Q: What does DFT (LDA) give for ScBiAl2O6 (space group I-42m)?
A: The conventional cell volume (Z = 2) is 195.4 Å³.